formula; space group; theory; remark; result
Cs2Pd3Hg4Tl; R-3m; DFT (r2SCAN); -; "volume of the unit cell (hexagonal axes) 887.4 Å³; number of atoms in the cell 30"
PtHgF₆; R-3; DFT (r2SCAN); -; "volume of the unit cell (hexagonal axes) 338.8 Å³; number of atoms in the cell 24"
θ-aluminum(III) oxide; C2/m; DFT (PBEsol); -; "volume of the unit cell 188.6 Å³; number of formula units Z 4; volume per atom 9.431 Å³"
ScAlGa; Cmcm; PET-OMat-S (machine-learned potential); -; volume of the unit cell (Z = 4) 221.3 Å³
Na₄BrCl₃; Pm-3m; DFT (r2SCAN); doubtful: the differences between the cells may be largely numerical noise or rounding; "volume of the unit cell 183.7 Å³; number of formula units Z 1; volume per atom 22.96 Å³"
Ni₄FeO₅; I4/m; DFT (r2SCAN); -; "volume of the unit cell 184.0 Å³; number of formula units Z 2"
LaPtAsO₆; P312; DFT (r2SCAN); -; volume of the unit cell (Z = 1) 116.7 Å³
WCuAl; Imma; EAM (force field); -; "volume of the unit cell 175.3 Å³; number of atoms in the cell 12"
Sr₂ZrHfO₆; Pmm2; SevenNet-l3i5 (machine-learned potential); -; "volume of the unit cell (10 atoms) 145.5 Å³; volume per atom 14.55 Å³"
HfCo₅; Cmmm; DFT (r2SCAN); -; "volume of the unit cell (12 atoms) 146.6 Å³; volume per atom 12.22 Å³"
ScZr₃N₄; Cmmm; DFT (r2SCAN); -; "volume of the unit cell 190.0 Å³; number of atoms in the cell 16"
Ti2W2Al2C5; P-6m2; DFT (PBEsol); -; volume of the unit cell (11 atoms) 117.9 Å³